DFT results

[PBEsol+DMFT] Fe3Sn (P63/mmc, hexagonal), on the lattice of Fe3Ga: Sommerfeld coefficient = 90.88 mJ/(mol K²)
[PBEsol+DMFT] NbSnSSe3 (P3m1, trigonal): Sommerfeld coefficient = 8.652 mJ/(mol K²)
[PBEsol+DMFT] FeCo2AlC (P4/mmm), +1% biaxial strain in the (100) plane: Sommerfeld coefficient = 22.310 mJ/(mol K²)
[PBEsol+DMFT] Ni6BiSb (Cmmm, orthorhombic): Sommerfeld coefficient = 24.232 mJ/(mol K²)